Calculated properties

Q: What does r2SCAN give for Ti₃ZnB₄ (space group P6̄m2)?
A: The MCIA on diamond(001) (strain ≤ 2%) is 101 Å² and the in-plane strain ε at the optimal simple epitaxial match with diamond(001) is 16.5 %.